Calculated properties

Q: What does r²SCAN give for Sr₂PdC₃ in #156?
A: The volume of the unit cell is 252.5 Å³ and the number of atoms in the cell is 12.

Task: estimate the revPBE result for tetragonal barium peroxide in #139.
Answer: volume of the unit cell (Z = 2) 105.7 Å³

Q: What does r²SCAN give for BiZr₉Te₁₇ in #156?
A: The unit-cell volume is 866.7 Å³ and the number of formula units Z is 1.

Q: What does PET-OMat-S (machine-learned potential) give for CuFePt3Ni3 in P-4m2?
A: The cell volume (8 atoms) is 103.7 Å³.

Q: What does PBE give for RbRhPtPb₂ in #119?
A: The volume of the unit cell (10 atoms) is 291.0 Å³.

Task: estimate the r²SCAN result for Ag₄Hg₂Sn₂Se₃S₅ in #1.
Answer: unit cell volume 415.4 Å³, number of formula units Z 1 and volume per atom 25.96 Å³

Q: What does r²SCAN give for Ca₃Cu₅Ga₆ in #59?
A: The unit-cell volume is 479.4 Å³, the number of atoms in the cell is 28 and the volume per atom is 17.12 Å³.

Q: What does optPBE-vdW give for KBaMo₆Te₆ in #174?
A: The unit cell volume (14 atoms) is 378.3 Å³.